Calculated properties

Hf2Se3S3 (space group Pm) by r2SCAN and r2SCAN+rVV10 => highest polar longitudinal optical phonon frequency 524 1/cm
monoclinic Sn2GeSi3N8 (space group Cm, no. 8), substitutional carbon on the nitrogen site (site 1 of 6), substitution level 1/16 by PBEsol+D3(BJ) (remark: doubtful: it includes the strain energy of another functional's geometry) => substitution energy E_sub 3.79 eV
orthorhombic Pd2LaGe (space group Pnma, no. 62) by r2SCAN => volume per atom 19.9 Å³/atom
tetragonal Ir4Sr11O24 (space group I41/a, no. 88) by r2SCAN => average on-site force constant of Sr 103 N/m, average on-site force constant of Ir 742 N/m, average on-site force constant of O 173 N/m
brownmillerite Sr2In2O5 (space group Ima2), Sn on In's site, site 4a at 0 0 0.49, in the growth that favours it most by r2SCAN with HSE06 band edges => E_f(q = +1, E_F = E_VBM) -2.01 eV, E_f(q = 0, E_F = E_VBM) 0.27 eV
monoclinic GaInZn2Cl6 (space group C2/c, no. 15) by r2SCAN+rVV10 => Bader volume averaged over Zn sites 12.0 Å3, Bader volume averaged over In sites 29.6 Å3, Bader volume averaged over Ga sites 25.0 Å3, Bader volume averaged over Cl sites 28.2 Å3
tetragonal GaRhIrTi (space group I-4m2, no. 119), substitutional chromium on the titanium site, substitution level 1/8 by PBEsol => mean density of states in a window of roughly ±0.4 eV centred on E_F 0.330 states/eV per atom, spin polarization near the Fermi level 12.14 %, net magnetic moment of the simulation cell (spin only) 2.488 μB, maximum local spin moment 2.417 μB
α-SrSiO3 (space group C2/c), +1.6% biaxial strain in the (100) plane by PBEsol (remark: without LO-TO splitting) => highest Γ-point phonon frequency 1108 1/cm
monoclinic ZrTe4 (space group P21/m, no. 11), temperature: 300, grain: 50 by Boltzmann equation in PET-MAD, on a structure that the potential relaxed and DFT didn't => mean LTC at room temperature (phonon Boltzmann equation, machine-learned force field) 1.47 W/(m·K), lattice contribution to the thermal conductivity at room temperature, maximum over all directions (Boltzmann transport, machine-learnt potential) 3.33 W/(m·K), Boltzmann-transport lattice thermal conductivity κ_l along the poorest-conducting direction at room temperature from a machine-learned force field 0.16 W/(m·K), κ_L,max/κ_L,min at room temperature (MLIP, BTE) 20.28, average isotopically pure lattice thermal conductivity at room temperature (BTE, machine-learning potential) 1.48 W/(m·K), mean frequency-normalised phonon linewidth at room temperature from MLIP-based Boltzmann transport 2.90 %
orthorhombic Cu3RuNi (space group Imm2, no. 44) by SevenNet-l3i5 (machine-learned potential) => E_form 0.10 eV per atom
hexagonal FeScGe (space group P-62m, no. 189) by r2SCAN => net spin moment 0.00 μ_B/atom
triclinic PuTl2I4Br2 (space group P-1, no. 2) by r2SCAN+U => E_form -1.10 eV per atom
orthorhombic CrLaOS2 (space group Pnma, no. 62) by HSE06 => high-frequency dielectric constant 7.06, real part of the refractive index 2.66, birefringence Δn 0.324, sub-gap reflectivity R 0.205, optical polarizability 14.1 Å³ per formula unit
orthorhombic Cu2SrGeSe4 (space group Ama2, no. 40), substitutional fluorine on the selenium site, 4b site (0.25, 0.05, 0.25) by r2SCAN with HSE06 band edges => (+/-) charge transition level above the VBM 0.92 eV, (+/-) charge transition level below the CBM 0.78 eV
orthorhombic GaCuMg6 (space group Amm2, no. 38) by r2SCAN => calculated E_gap 0.00 eV
tetragonal TlInSe2 (space group I4/mcm) by G0W0 from r2SCAN (with r2SCAN's spin-orbit coupling added) => calculated direct QP gap (G₀W₀+SOC) 1.45 eV, calculated E_g,dir − E_g (G0W0+SOC) 0.00 eV